[PET-OMat-S (machine-learned potential)] TiNb₅C₆ (C2/m): cell volume V = 269.8 Å³, number of formula units Z = 2, volume per atom = 11.24 Å³
[DFT-r2SCAN] K2B6H6 (Fm-3m): cell volume V (Z = 4) = 677.6 Å³
[DFT-PBEsol] Pb₂Ni₂LaCa (P3̄m1): cell volume V = 132.9 Å³, number of atoms in the cell = 6, volume per atom = 22.14 Å³
[DFT-r2SCAN] Pb₂Pd₃S₂ (Imma): cell volume V (28 atoms) = 586.0 Å³
[DFT-HSE06] ZrBaF₆ (Cmme): cell volume V (Z = 4) = 484.8 Å³
[DFT-r2SCAN] ZrTaP (Pnma): cell volume V = 203.5 Å³, number of atoms in the cell = 12, volume per atom = 16.96 Å³
[r2SCAN+SOC] Cu₂SrBaAs₂ (P3̄m1): cell volume V = 142.0 Å³, number of atoms in the cell = 6
[DFT-r2SCAN] cubic BAs (F4̄3m): cell volume V (8 atoms) = 109.7 Å³, volume per atom = 13.71 Å³
[DFT-HSE06] Ba2ZnSn (Fm-3m): cell volume V = 592.4 Å³, number of atoms in the cell = 16, volume per atom = 37.03 Å³
[DFT-r2SCAN] SnRh₄Sb (Pmc2₁): cell volume V = 190.8 Å³, number of atoms in the cell = 12
[DFT-PBEsol] InPd₄Co (Cmmm): cell volume V (12 atoms) = 176.3 Å³
[DFT-PBE] WVSb₂ (P3̄m1): cell volume V (4 atoms) = 85.53 Å³
[mBEEF] Bi₂Ca₅O₂ (P4/mmm): cell volume V = 222.7 Å³, number of atoms in the cell = 9, volume per atom = 24.74 Å³
[DFT-PBEsol] cubic SnBaO₃: cell volume V (Z = 1) = 70.58 Å³, volume per atom = 14.12 Å³
[DFT (LDA)] InGaAl2N4 (P3m1): cell volume V = 93.22 Å³, number of formula units Z = 1, volume per atom = 11.65 Å³
[DFT-PBE] zincblende ZnO: cell volume V (8 atoms) = 98.50 Å³